DFT results

Q: What does r2SCAN+rVV10 shifted to the HSE06 gap give for orthorhombic RbTl2CaCl5 (Immm, #71)?
A: The RI (long-wavelength limit) is 1.79, the high-frequency dielectric constant ε∞ is 3.20, the refractive index at 589 nm is 1.83, the optical anisotropy Δn in the long-wavelength limit is 0.056, the 589 nm birefringence is 0.062 and the reciprocal dispersive power is 27.

Q: What does r2SCAN+rVV10 shifted to the HSE06 gap give for KMgBi (P4/nmm)?
A: The RI (long-wavelength limit) is 2.97, the high-frequency dielectric constant ε∞ is 8.84, the refractive index at 589 nm is 3.59, the optical anisotropy Δn in the long-wavelength limit is 0.122, the 589 nm birefringence is 0.131 and the photon energy at which the direct absorption coefficient reaches 1 μm⁻¹ is 1.13 eV.

Q: What does r2SCAN shifted to the HSE06 gap give for trigonal Rb3KBe2F8 (P-3m1, #164)?
A: The RI (long-wavelength limit) is 1.39, the high-frequency dielectric constant ε∞ is 1.94, the refractive index at 589 nm is 1.40, the optical anisotropy Δn in the long-wavelength limit is 0.004, the 589 nm birefringence is 0.004 and the reciprocal dispersive power is 120.

Task: estimate the r2SCAN+rVV10 shifted to the HSE06 gap result for triclinic Tb6IrBr10 (P-1, #2).
Answer: RI (long-wavelength limit) 2.72, high-frequency dielectric constant ε∞ 7.43, refractive index at 589 nm 2.42, optical anisotropy Δn in the long-wavelength limit 0.408, 589 nm birefringence 0.451 and photon energy at which the direct absorption coefficient reaches 1 μm⁻¹ 0.54 eV